First-principles data

formula  space group  theory  strongest Raman line [cm-1]  strongest Raman line percent of area  strongest Raman line efficiency [×10⁻⁹ per cm per sr]  total Raman efficiency [×10⁻⁹ per cm per sr]  mean electronic permittivity
magnesium boron nitride  P4/mmm  r2SCAN  1059  52  3400  6500  4.65
La2O2(O2)  Amm2  r2SCAN  312  31  160  510  4.09
AsS2  P21  r2SCAN+rVV10 and r2SCAN  298  10  3600  36000  7.41
calcite-type scandium borate  -  r2SCAN  392  46  97  210  3.63
lanthanum hafnate pyrochlore  -  r2SCAN  301  63  260  410  4.30
ferroelectric sodium nitrite  -  r2SCAN  139  48  82  170  2.19
CaZrGeO5  P-1  r2SCAN  504  15  55  380  3.64
Y3InO6  R-3  r2SCAN  437  16  44  280  3.80
Cd5TeS4  I-4m2  r2SCAN+rVV10 and r2SCAN  136  29  310  1100  6.03
gunningite (ZnSO4·H2O)  -  r2SCAN  3287  25  70  290  2.67
BaSrMgAsP  Cmc21  r2SCAN+rVV10 and r2SCAN  290  16  460  2800  7.48
Ti3TeO8  P1  r2SCAN  712  20  140  670  3.52
InP4N7  Pmn21  r2SCAN  711  21  190  930  4.90
Ba4AgCuO6  Cmcm  r2SCAN  532  45  10000  23000  5.39